Computed values

Task: estimate the PBEsol result for BaP2Rh2 in I4/mmm.
Answer: unit-cell volume (Z = 2) 191.5 Å³ and volume per atom 19.15 Å³

Task: estimate the r2SCAN+U result for Al2O6W in P-31m.
Answer: unit-cell volume 83.70 Å³ and number of formula units Z 1

Q: What does PBEsol give for ScTiCo2 in Cmmm?
A: The unit-cell volume is 109.4 Å³ and the number of formula units Z is 2.

Q: What does HSE12s give for Ag7Cu in Fmmm?
A: The unit-cell volume (32 atoms) is 551.5 Å³.

Task: estimate the HISS result for CoCu2Ni3Sn2 in Fmmm.
Answer: unit-cell volume (Z = 4) 407.5 Å³

Q: What does r2SCAN+rVV10 give for GeHgK2Te4 in I-42m?
A: The unit-cell volume is 523.4 Å³ and the number of formula units Z is 2.

Task: estimate the PBE result for C40 molybdenum disilicide.
Answer: unit-cell volume 122.1 Å³ and number of formula units Z 3

Q: What does r²SCAN give for calcium hafnium sulfide in Pnma?
A: The unit-cell volume is 437.2 Å³ and the number of formula units Z is 4.

Q: What does optB86b-vdW give for Zr4ON3 in Pm-3m?
A: The unit-cell volume is 95.60 Å³ and the number of atoms in the cell is 8.

Q: What does r²SCAN give for thiospinel CuIr2S4 in Fd-3m?
A: The unit-cell volume is 957.6 Å³ and the number of atoms in the cell is 56.

Task: estimate the LDA result for Mg2ZnAl2Si3N8 in Pm.
Answer: unit-cell volume 164.8 Å³, number of atoms in the cell 16 and volume per atom 10.30 Å³

Q: What does r²SCAN give for yttrium platinum antimonide in P63mc?
A: The unit-cell volume (Z = 2) is 134.9 Å³.

Task: estimate the PBEsol result for NSc2Ti6 in P-3m1.
Answer: unit-cell volume 149.8 Å³ and number of formula units Z 1

Q: What does EDIP (force field) give for open-framework silicon (Si24) in Cmcm?
A: The unit-cell volume is 535.9 Å³ and the number of atoms in the cell is 24.

Task: estimate the LAK result for hexagonal barium chloride.
Answer: unit-cell volume (9 atoms) 271.9 Å³ and volume per atom 30.21 Å³

Q: What does r²SCAN give for NOSc3 in Fddd?
A: The unit-cell volume is 1103 Å³ and the number of formula units Z is 16.

Task: estimate the HSEsol result for K4Nb2S11 in Pca21.
Answer: unit-cell volume 1746 Å³, number of formula units Z 4 and volume per atom 25.68 Å³

Task: estimate the r2SCAN+rVV10 result for InS2Sc in R-3m.
Answer: unit-cell volume (hexagonal axes) 267.4 Å³ and number of formula units Z 3

Task: estimate the r²SCAN result for Cl2S2Zn3 in Pm.
Answer: unit-cell volume (14 atoms) 311.8 Å³

Q: What does r²SCAN give for Au3Ta in P4/nmm?
A: The unit-cell volume is 141.3 Å³ and the number of atoms in the cell is 8.

Q: What does MACE-MPA-0 (machine-learned potential) give for Au2Ga2Pb in P63/mmc?
A: The unit-cell volume (10 atoms) is 227.8 Å³.

Task: estimate the PET-OMat-S (machine-learned potential) result for Ba2CoFeO6 in Fm-3m.
Answer: unit-cell volume (40 atoms) 512.8 Å³

Q: What does PET-OMat-S (machine-learned potential) give for Pb2SrTe3 in P-3m1?
A: The unit-cell volume (6 atoms) is 218.8 Å³.

Task: estimate the PET-OMat-S (machine-learned potential) result for Pd5NiGe3 in Amm2.
Answer: unit-cell volume (Z = 2) 267.9 Å³